{"compound": "HfC(100)/cubic CuI(100) interface, lattice match 2", "method": "r²SCAN+rVV10", "shortest distance across [Å]": 1.93, "interface dipole [eV]": -0.826}